Task: estimate the PBEsol result for PtCuAl6 (P-6m2).
Answer: cell volume V (8 atoms) 125.2 Å³

Q: What does PBE give for Ga6PAs2Sb3 (Pm)?
A: The cell volume V is 314.7 Å³, the number of formula units Z is 1 and the volume per atom is 26.22 Å³.

Q: What does PBEsol give for FeAu7 (Fm-3m) (remark: not the ground state)?
A: The cell volume V is 530.2 Å³ and the number of formula units Z is 4.

Q: What does PET-OMAD-S (machine-learned potential) give for NbP (I41md)?
A: The cell volume V is 124.6 Å³ and the number of atoms in the cell is 8.

Task: estimate the PBE result for Rb2TaF7 (P-4m2).
Answer: cell volume V 396.4 Å³ and number of formula units Z 2

Task: estimate the r2SCAN result for La2Co3PdAs4 (P-4m2).
Answer: cell volume V (10 atoms) 174.7 Å³

Task: estimate the GFN1-xTB (tight binding) result for Si (Ia-3).
Answer: cell volume V (16 atoms) 322.8 Å³

Q: What does r2SCAN+rVV10 give for Cu5S4 (P-3m1)?
A: The cell volume V is 291.2 Å³, the number of atoms in the cell is 18 and the volume per atom is 16.18 Å³.

Q: What does rigid-ion Morse (force field) give for Ca3Ti2O7 (I4/mmm)?
A: The cell volume V (24 atoms) is 288.3 Å³.

Q: What does SOGGA11 give for CeRhIn (P-62m)?
A: The cell volume V is 197.0 Å³ and the number of formula units Z is 3.

Q: What does revTPSS give for IrS2 (Pnma)?
A: The cell volume V (24 atoms) is 401.5 Å³.

Q: What does PBEsol give for SiGeN2O (P1)?
A: The cell volume V is 123.0 Å³ and the number of atoms in the cell is 10.